crystal & symmetry & system & theory & remark & formation energy [eV/atom] & experimental value \\
\hline
Pd2Se2IBr3 & Pm, #6 & - & rVV10 & - & -0.45 & - \\
BaAs & P-6m2, #187 & - & PET-OMAD-S (machine-learned potential) & - & -1.01 & - \\
Na2MgMn2O6 & R-3 & - & r²SCAN+U & - & -2.15 & - \\
Cs2ZnH4 & I4/mmm & - & PBEsol & - & -0.16 & - \\
Li3AgLu4Se8 & P-3m1, #164 & - & PET-OMat-S (machine-learned potential) & - & -1.53 & - \\
C11H13BrO2Se & Cc & - & r²SCAN+rVV10 & - & -0.15 & - \\
Ca5Y & P4/mmm, #123 & - & r2SCAN & - & 0.05 & - \\
Sc2MgIr4Al & P4/mmm, #123 & - & r2SCAN & - & -0.94 & - \\
Ca3ZrTi2O9 & P-3m1, #164 & - & SevenNet-l3i5 (machine-learned potential) & - & -3.08 & - \\
MgBePH & P3m1, #156 & - & r²SCAN+D3(BJ) & doubtful: it includes the strain energy of another functional's geometry & -0.41 & - \\
Y2Pd2Zn15 & R-3m, #166 & - & r2SCAN & - & -0.37 & - \\
CsLuO2 & P6_3/mmc, #194 & - & r2SCAN & - & -2.87 & - \\
BaSrMgZnN & Pmmm, #47 & superlattice, 1/1 stacking & PBEsol & - & -0.31 & - \\
YZn3P3 & P6_3/mmc, #194 & - & r2SCAN & - & -0.75 & - \\
sodium metasilicate & Cmc2_1, #36 & - & HSEsol & - & -2.48 & formation enthalpy = -1554.9 kJ/mol (298 K) \\
Cu2PuBr8 & C2/m, #12 & - & r²SCAN+U+rVV10 & - & -0.89 & - \\